When CuAu(101) on V2C(110) (ζ-Fe2N structure) is calculated with r2SCAN+rVV10, the work of interfacial separation per unit area is 3.42 J m⁻², the adhesion work (no more than twice the surface energy of the metal) is 2.81 J m⁻², the θ$_{c}$ is 0 ° and the interface distance d$_{int}$ is 1.57 angstrom.
We ran band alignment in G0W0 (on r2SCAN's bands) on a (110)-oriented surface of LaP$_{3}$O$_{9}$ (C222$_{1}$) and found that its G0W0 ionization potential of the most stable surface is 8.88 eV and its depth of the G0W0 conduction band minimum below the vacuum level at the most stable surface is -0.25 eV.
We ran HSE06 on Li2UF5 (Pmmn) and found that its largest magnitude of the magnetisation integrated over one U-centred atomic sphere is 2.53 μB.
We ran r2SCAN on Yb$_{4}$As$_{2}$O (I4/mmm) and found that its ⟨q$_{Bader}$⟩(Yb) is 1.37 e, its ⟨q$_{Bader}$⟩(As) is -2.00 e and its ⟨q$_{Bader}$⟩(O) is -1.48 e.
When Ni6Cu3Sn2Sb (P-3m1) is calculated with r2SCAN, the lattice parameter a is 4.189 angstrom, the c-axis lattice parameter is 10.24 angstrom, the ρ is 9.626 g/cm3, the nearest-neighbor distance averaged over all atoms is 2.542 angstrom and the closest atom–atom distance is 2.528 angstrom.
When In$_{5}$As$_{2}$Sb$_{3}$ (C2/m) is calculated with TM, the DOS near E$_{F}$ (about ±0.2 eV) is 0.535 states/eV per atom.
We ran r2SCAN+U+rVV10 on RbHg$_{2}$MnCl$_{8}$ (P$\bar{1}$) and found that its volume is 26.0 Å3/atom.
We ran r2SCAN on Zr$_{2}$BTe (P6$_{3}$/mmc) and found that its ρ is 6.86 g/cm3, its decomposition energy ΔE$_{d}$ (compound minus competing phases) is 8 meV/atom, its energy of cohesion is 5.90 eV per atom and its density of states at the Fermi level is 0.53 per eV per atom.